Compound & Space group & Method & Result \\
\hline
gadolinium pyrosilicate & P$\bar{1}$ & r2SCAN meta-GGA & rms atomic displacement of gadolinium per Cartesian direction at 0 K 0.032 Å; rms atomic displacement of silicon per Cartesian direction at 0 K 0.040 Å; rms atomic displacement of oxygen per Cartesian direction at 0 K 0.057 Å \\
Ba4Cu2O7 & P21/c & r2SCAN meta-GGA & rms atomic displacement of barium per Cartesian direction at 0 K 0.036 Å; rms atomic displacement of copper per Cartesian direction at 0 K 0.038 Å; rms atomic displacement of oxygen per Cartesian direction at 0 K 0.061 Å \\
SrCaMgAsP & Cmc21 & r2SCAN+rVV10 & rms atomic displacement of strontium per Cartesian direction at 0 K 0.046 Å; rms atomic displacement of calcium per Cartesian direction at 0 K 0.052 Å; rms atomic displacement of magnesium per Cartesian direction at 0 K 0.057 Å; rms atomic displacement of arsenic per Cartesian direction at 0 K 0.042 Å; rms atomic displacement of phosphorus per Cartesian direction at 0 K 0.054 Å \\
HfSeS & P3m1 & r2SCAN+rVV10 & rms atomic displacement of hafnium per Cartesian direction at 0 K 0.034 Å; rms atomic displacement of selenium per Cartesian direction at 0 K 0.040 Å; rms atomic displacement of sulfur per Cartesian direction at 0 K 0.049 Å \\
Na$_2$TiOS$_2$ & P2$_1$/c & r2SCAN meta-GGA & rms atomic displacement of sodium per Cartesian direction at 0 K 0.074 Å; rms atomic displacement of titanium per Cartesian direction at 0 K 0.044 Å; rms atomic displacement of oxygen per Cartesian direction at 0 K 0.066 Å; rms atomic displacement of sulfur per Cartesian direction at 0 K 0.059 Å \\
Ca$_6$ZrS$_8$ & Fm$\bar{3}$m & r2SCAN meta-GGA & rms atomic displacement of calcium per Cartesian direction at 0 K 0.051 Å; rms atomic displacement of zirconium per Cartesian direction at 0 K 0.039 Å; rms atomic displacement of sulfur per Cartesian direction at 0 K 0.051 Å \\
Cs$_3$ZnCl$_5$ & I4/mcm & r2SCAN+rVV10 & rms atomic displacement of cesium per Cartesian direction at 0 K 0.051 Å; rms atomic displacement of zinc per Cartesian direction at 0 K 0.052 Å; rms atomic displacement of chlorine per Cartesian direction at 0 K 0.069 Å \\
Ba$_4$MnSb$_3$O$_{12}$ & Im$\bar{3}$m & r2SCAN+U & rms atomic displacement of barium per Cartesian direction at 0 K 0.036 Å; rms atomic displacement of manganese per Cartesian direction at 0 K 0.042 Å; rms atomic displacement of antimony per Cartesian direction at 0 K 0.029 Å; rms atomic displacement of oxygen per Cartesian direction at 0 K 0.062 Å \\